A neutral Ir-on-Pd antisite (next to 12 Pd) in IrPd7 [Fm-3m] (32-atom cell) was studied in PBEsol, where its density of states within about 0.4 eV of the Fermi level equals 1.548 states/eV per atom.
Within r2SCAN-L, Sc4C2SbP [P-6m2] is found to have a density of states within about 0.4 eV of the Fermi level of 0.236 states/eV per atom.
Within PBEsol, V11Cr [Cmmm] is found to have a density of states within about 0.4 eV of the Fermi level of 1.521 states/eV per atom.
In3Te4 [R-3m] was studied in mBEEF, where its density of states within about 0.4 eV of the Fermi level equals 0.229 states/eV per atom.
Ir2Sb5O12 [C2/m] (on the lattice of Ir2Bi5O12) was studied in MS1, where its density of states within about 0.4 eV of the Fermi level equals 0.278 states/eV per atom.
The point defect Ir(Ti) in NiAs-type titanium monoselenide (1 in 18) was studied in r2SCAN+SOC (remark: doubtful: the cells may differ in a second way, such as a distortion that only some of them made, so their differences needn't come from the stated change), where its density of states within about 0.4 eV of the Fermi level equals 0.730 states/eV per atom.
Within r2SCAN, Hf7AlC2N2 [Pmm2] (+3% biaxial strain in the (001) plane, other dimensions held) is found to have a density of states within about 0.4 eV of the Fermi level of 0.468 states/eV per atom, an energy relative to the unstrained cell of 38.77 meV/atom and a mean in-plane stress, positive in tension of 12.73 GPa.
Within HISS, SrNi4O8 [R-3m] is found to have a density of states within about 0.4 eV of the Fermi level of 0.000 states/eV per atom and a largest spin moment on one atom of 1.745 μB.
Within optB88-vdW, the neutral point defect W(i) in WNbS2Se2 [P3m1] (48-atom cell) is found to have a density of states within about 0.4 eV of the Fermi level of 0.464 states/eV per atom.
Bi substituting for Te (site 1 of 3) in In4SSe2Te3 [Cm] (1 in 9) was studied in HSE06+D3(BJ), where its density of states within about 0.4 eV of the Fermi level equals 0.189 states/eV per atom.
Nb5TaN6 [R32] was studied in HSE06, where its density of states within about 0.4 eV of the Fermi level equals 0.041 states/eV per atom.
ZrNb2N [P4/nmm] was studied in MS-PBEl, where its density of states within about 0.4 eV of the Fermi level equals 0.753 states/eV per atom.
Ir6TiHfSc4 [C2/m] was studied in LDA, where its density of states within about 0.4 eV of the Fermi level equals 0.521 states/eV per atom.
PuGe3 [Pm-3m] was studied in r2SCAN (remark: not the ground state), where its density of states within about 0.4 eV of the Fermi level equals 0.728 states/eV per atom and its largest spin moment on one atom equals 4.804 μB.
The neutral point defect V(Pd) (12-fold site) in Pd8YCaB2 [P-31m] (36-atom cell) was studied in HSE06, where its density of states within about 0.4 eV of the Fermi level equals 0.233 states/eV per atom.
Within HSE06, SnSc3N2 [P6_3/mmc] (at 6 GPa) is found to have a density of states within about 0.4 eV of the Fermi level of 0.173 states/eV per atom.